{"formula": "CuSrBr3", "sg": "Pna21, No. 33", "xc": "r²SCAN+rVV10", "EFG tensor eigenvalue V_zz for Sr [×10²¹ V/m²]": -3.06, "Sr quadrupolar asymmetry parameter η_Q": 0.26, "absolute value of eQV_zz/h at the strontium nucleus [MHz]": 22.6, "highest pure quadrupole resonance frequency of strontium [MHz]": 3.74, "EFG tensor eigenvalue V_zz for Cu [×10²¹ V/m²]": 9.06, "Cu quadrupolar asymmetry parameter η_Q": 0.10}
{"formula": "SnCsIBr2", "sg": "P4/mmm, No. 123", "xc": "r²SCAN+rVV10", "EFG tensor eigenvalue V_zz for I [×10²¹ V/m²]": 34.7, "I quadrupolar asymmetry parameter η_Q": 0.00, "absolute value of eQV_zz/h at the iodine nucleus [MHz]": 576, "highest pure quadrupole resonance frequency of iodine [MHz]": 173, "EFG tensor eigenvalue V_zz for Br [×10²¹ V/m²]": 24.2, "Br quadrupolar asymmetry parameter η_Q": 0.04}
{"formula": "AlGaPdSr", "sg": "R3m, No. 160", "xc": "r²SCAN", "EFG tensor eigenvalue V_zz for Sr [×10²¹ V/m²]": -2.51, "Sr quadrupolar asymmetry parameter η_Q": 0.00, "absolute value of eQV_zz/h at the strontium nucleus [MHz]": 18.5, "highest pure quadrupole resonance frequency of strontium [MHz]": 3.09, "EFG tensor eigenvalue V_zz for Pd [×10²¹ V/m²]": 5.08, "Pd quadrupolar asymmetry parameter η_Q": 0.00}
{"formula": "Ni3OF5", "sg": "P2/m", "xc": "r²SCAN+U", "EFG tensor eigenvalue V_zz for O [×10²¹ V/m²]": 17.1, "O quadrupolar asymmetry parameter η_Q": 0.12, "absolute value of eQV_zz/h at the oxygen nucleus [MHz]": 10.6, "highest pure quadrupole resonance frequency of oxygen [MHz]": 3.17}
{"formula": "Rh2CrK3Se6", "sg": "C2/m, No. 12", "xc": "r²SCAN", "EFG tensor eigenvalue V_zz for Cr [×10²¹ V/m²]": 1.71, "Cr quadrupolar asymmetry parameter η_Q": 0.00, "absolute value of eQV_zz/h at the chromium nucleus [MHz]": 6.22, "highest pure quadrupole resonance frequency of chromium [MHz]": 3.11, "EFG tensor eigenvalue V_zz for Rh [×10²¹ V/m²]": 0.67, "Rh quadrupolar asymmetry parameter η_Q": 0.03}
{"formula": "AuYBaTe3", "sg": "Pnma, No. 62", "xc": "r²SCAN+rVV10", "EFG tensor eigenvalue V_zz for Ba [×10²¹ V/m²]": -1.37, "Ba quadrupolar asymmetry parameter η_Q": 0.92, "absolute value of eQV_zz/h at the barium nucleus [MHz]": 7.81, "highest pure quadrupole resonance frequency of barium [MHz]": 4.42, "EFG tensor eigenvalue V_zz for Y [×10²¹ V/m²]": 1.92, "Y quadrupolar asymmetry parameter η_Q": 0.69}
{"formula": "CuKCs2Cl6", "sg": "Fm-3m, No. 225", "xc": "r²SCAN+rVV10", "EFG tensor eigenvalue V_zz for Cl [×10²¹ V/m²]": 17.0, "Cl quadrupolar asymmetry parameter η_Q": 0.00, "absolute value of eQV_zz/h at the chlorine nucleus [MHz]": 33.5, "highest pure quadrupole resonance frequency of chlorine [MHz]": 16.7}
{"formula": "CoCrP2", "sg": "Pmc21, No. 26", "xc": "r²SCAN", "EFG tensor eigenvalue V_zz for Cr [×10²¹ V/m²]": 4.39, "Cr quadrupolar asymmetry parameter η_Q": 0.81, "absolute value of eQV_zz/h at the chromium nucleus [MHz]": 15.9, "highest pure quadrupole resonance frequency of chromium [MHz]": 8.79, "EFG tensor eigenvalue V_zz for Co [×10²¹ V/m²]": 2.59, "Co quadrupolar asymmetry parameter η_Q": 0.22}